Computed values

Within r2SCAN, monoclinic W₂GeSi₃ (space group No. 8) is found to have a unit cell volume (12 atoms) of 165.8 Å³ and a volume per atom of 13.82 Å³.